DFT results

Q: What does DFT-r2SCAN give for orthorhombic F3GaH3N (Aem2)?
A: The volume of the unit cell is 286.3 Å³ and the number of atoms in the cell is 32.

Q: What does MACE-MPA-0 (machine-learned potential) give for cubic Fe4N (Pm-3m)?
A: The volume of the unit cell (Z = 1) is 53.88 Å³.

Q: What does DFT-r2SCAN give for tetragonal K2MgSnTe4 (I-42m)?
A: The volume of the unit cell (Z = 2) is 558.7 Å³.

Q: What does Stillinger-Weber (force field) give for orthorhombic CdS3Zn2 (Cmc21)?
A: The volume of the unit cell is 512.4 Å³, the number of formula units Z is 4 and the volume per atom is 21.35 Å³.

Task: estimate the DFT-r2SCAN result for trigonal BaO6Ta2 (P-31m).
Answer: volume of the unit cell (Z = 1) 141.2 Å³

Task: estimate the r2SCAN+rVV10 result for orthorhombic K4O5S (Cmc21).
Answer: volume of the unit cell 755.2 Å³ and number of atoms in the cell 40

Task: estimate the DFT-PBEsol result for rhombohedral ordered BaSi0.25Ge1.75 (R3).
Answer: volume of the unit cell (hexagonal axes, 36 atoms) 973.5 Å³

Q: What does DFT-r2SCAN give for tetragonal Gd2InPd2 (P4/mbm)?
A: The volume of the unit cell is 224.4 Å³, the number of formula units Z is 2 and the volume per atom is 22.44 Å³.

Q: What does DFT-PBEsol give for CoAg (R-3m)?
A: The volume of the unit cell (hexagonal axes) is 82.11 Å³ and the number of formula units Z is 3.

Task: estimate the DFT-r2SCAN result for trigonal P2Ru2Ta (P-3m1).
Answer: volume of the unit cell (Z = 1) 74.06 Å³ and volume per atom 14.81 Å³

Task: estimate the r2SCAN+rVV10 result for trigonal CuI5P (P3).
Answer: volume of the unit cell 1552 Å³ and number of atoms in the cell 42

Task: estimate the DFT-r2SCAN result for monoclinic Sc3Se2Si (C2/c).
Answer: volume of the unit cell 492.0 Å³ and number of formula units Z 4

Task: estimate the AM05 result for tetragonal Cu2MgO4 (I41/a).
Answer: volume of the unit cell 270.7 Å³ and number of formula units Z 4

Q: What does r2SCAN+rVV10 give for NiAs-type AsTi?
A: The volume of the unit cell is 70.14 Å³ and the number of formula units Z is 2.

Task: estimate the mBEEF result for rhombohedral LuScSe2 (R3m).
Answer: volume of the unit cell (hexagonal axes) 256.5 Å³ and number of formula units Z 3

Task: estimate the r2SCAN+rVV10 result for Cs2Cu3InTe4 (C2/c).
Answer: volume of the unit cell 1194 Å³ and number of formula units Z 4

Task: estimate the r2SCAN+rVV10 result for Ga3Bi2 (R-3c).
Answer: volume of the unit cell (hexagonal axes) 793.8 Å³ and number of formula units Z 6

Task: estimate the DFT-HSE06 result for tetragonal MnNbPt2 (P4/mmm).
Answer: volume of the unit cell (Z = 1) 62.12 Å³ and volume per atom 15.53 Å³

Q: What does SevenNet-0 (machine-learned potential) give for tetragonal CdIn2SnSr (I4mm)?
A: The volume of the unit cell (Z = 2) is 297.7 Å³.

Q: What does r2SCAN+rVV10 give for hexagonal As2In2Rb (P63/mmc)?
A: The volume of the unit cell (Z = 2) is 308.5 Å³ and the volume per atom is 30.85 Å³.

Q: What does DFT-PBEsol give for hexagonal B6CrV2 (P6/mmm)?
A: The volume of the unit cell (Z = 1) is 68.31 Å³.

Task: estimate the DFT-HSE06 result for orthorhombic C2GePb3 (Imm2).
Answer: volume of the unit cell 265.8 Å³ and number of formula units Z 2

Q: What does DFT-r2SCAN give for monoclinic AlK5O22W6 (C2)?
A: The volume of the unit cell is 2101 Å³ and the number of atoms in the cell is 136.

Task: estimate the DFT-r2SCAN result for rhombohedral Co3Hf2Ni (R-3m).
Answer: volume of the unit cell (hexagonal axes) 245.9 Å³ and number of atoms in the cell 18

Q: What does HISS+SOC give for orthorhombic Ga4NPSb2 (Pmm2)?
A: The volume of the unit cell is 169.1 Å³, the number of formula units Z is 1 and the volume per atom is 21.14 Å³.

Q: What does DFT-PBE give for 3R-CuLaO2?
A: The volume of the unit cell (hexagonal axes) is 223.6 Å³ and the number of atoms in the cell is 12.

Task: estimate the r2SCAN+rVV10 result for La3Zn3As3N2 (P21/m).
Answer: volume of the unit cell (Z = 4) 907.7 Å³ and volume per atom 20.63 Å³

Q: What does DFT-PBE give for rock-salt SnTe?
A: The volume of the unit cell is 267.5 Å³ and the number of atoms in the cell is 8.

Task: estimate the DFT-PBEsol result for Zr3Ti5Au2Ag2 (Imm2).
Answer: volume of the unit cell 434.5 Å³, number of atoms in the cell 24 and volume per atom 18.10 Å³

Q: What does DFT-r2SCAN give for La2ZnAl (Pmm2)?
A: The volume of the unit cell is 104.5 Å³, the number of atoms in the cell is 4 and the volume per atom is 26.13 Å³.

Task: estimate the DFT-r2SCAN result for orthorhombic CoGd2Sn6 (Cmmm).
Answer: volume of the unit cell (Z = 2) 440.5 Å³

Q: What does PET-OMAD-S (machine-learned potential) give for GeSSe (Cc)?
A: The volume of the unit cell (Z = 4) is 301.4 Å³.